Simulation summary

an independent-particle absorption spectrum (r2SCAN+rVV10, shifted to HSE06's gap) predicts that triclinic Cl6 I5 Nb1 (P-1) has an optical birefringence at 589 nm of 2.594, a n at 589 nm of 3.40 and a computed absorption onset offset E_onset − Eg of 0.10 eV.
r²SCAN predicts that orthorhombic Ba2 Bi1 K1 O1 (Cmcm) has a net magnetic moment μ of 0.00 μ_B/atom.
PBE predicts that K4Cl (P-3m1) has a density of 1.11 g cm⁻³, a formation energy with respect to competing phases of 43 meV atom⁻¹, a cohesive energy per atom of 1.74 eV atom⁻¹ and an electronic density of states at the Fermi level N(EF) of 0.51 per eV per atom.
r²SCAN predicts that TaH (I-4m2) has a formation energy with respect to competing phases of 12 meV atom⁻¹ and an electronic density of states at the Fermi level N(EF) of 0.20 per eV per atom.